Simulation summary

LiCaVO4 (Imma, no. 74)
functional: DFT-r2SCAN
volume of the conventional unit cell: 351.7 Å³
number of formula units Z: 4

La3IrAs (Cmcm)
functional: r2SCAN+rVV10
volume of the conventional unit cell (Z = 4): 584.2 Å³

Cu3AgCl4 (P-43m, no. 215)
functional: PET-OMAD-S+D3(BJ) (machine-learned potential)
volume of the conventional unit cell: 154.9 Å³
number of formula units Z: 1

CoIr2 (Immm)
functional: DFT-r2SCAN
volume of the conventional unit cell (Z = 2): 78.96 Å³
volume per atom: 13.16 Å³

NaLaHf2O6 (I-42m)
functional: SevenNet-0 (machine-learned potential)
volume of the conventional unit cell (Z = 2): 269.6 Å³

CaAgBi (P63mc, no. 186)
functional: DFT-r2SCAN
volume of the conventional unit cell (Z = 2): 159.5 Å³

GeBiSbSe4 (I-4m2, no. 119)
functional: DFT-PBEsol
volume of the conventional unit cell (14 atoms): 363.5 Å³

Sc2S2Se (R3m, no. 160)
functional: vdW-DF
volume of the conventional unit cell (hexagonal axes): 360.7 Å³
number of atoms in the cell: 15

C2SiGe5 (Pm, no. 6)
functional: GFN1-xTB (tight binding)
volume of the conventional unit cell: 142.6 Å³
number of atoms in the cell: 8
volume per atom: 17.83 Å³

NiAs-type CuSn (P63/mmc, no. 194)
functional: DFT-PBEsol
volume of the conventional unit cell: 73.17 Å³
number of atoms in the cell: 4

BiAl2I7 (P21/m, no. 11)
functional: r2SCAN+D4
volume of the conventional unit cell (20 atoms): 870.0 Å³

Ti2IrPdSi4 (Pm, no. 6)
functional: DFT-r2SCAN
volume of the conventional unit cell: 116.2 Å³
number of atoms in the cell: 8